## Ni<sub>3</sub>Ir<sub>2</sub>PtCu<sub>9</sub> intermetallic (Cm, monoclinic)
r²SCAN results
remark: doubtful
unit cell volume: 365.8 Å³
number of atoms in the cell: 30

## calcium nickel oxide Ca<sub>2</sub>Ni<sub>3</sub>O<sub>8</sub> (C2/m, monoclinic)
r2SCAN+rVV10 results
unit-cell volume (Z = 2): 284.3 Å³
volume per atom: 10.93 Å³

## lithium vanadium oxide Li<sub>2</sub>VO<sub>2</sub> (P-3m1, trigonal)
r2SCAN+rVV10 results
unit cell volume: 42.75 Å³
number of atoms in the cell: 5

## Cd<sub>3</sub>Si<sub>13</sub>P<sub>12</sub>Cl<sub>10</sub> (P-3, trigonal)
r2SCAN+rVV10 results
volume of the unit cell: 1708 Å³
number of formula units Z: 2

## AuBr (F-43m)
RPBE+D3 results
unit cell volume: 242.1 Å³
number of formula units Z: 4

## Sc<sub>3</sub>SbIn<sub>2</sub>F<sub>14</sub> (Imm2, orthorhombic)
r²SCAN results
volume of the conventional unit cell: 607.4 Å³
number of atoms in the cell: 40

## magnesium manganese hafnium oxide MgMnHf<sub>2</sub>O<sub>6</sub> (R3, rhombohedral)
r2SCAN+U results
conventional cell volume (hexagonal axes): 354.6 Å³
number of formula units Z: 3

## Ge<sub>2</sub>BiIn<sub>3</sub>Te<sub>8</sub> (Pm, monoclinic)
r2SCAN+rVV10 results
volume of the unit cell: 429.5 Å³
number of atoms in the cell: 14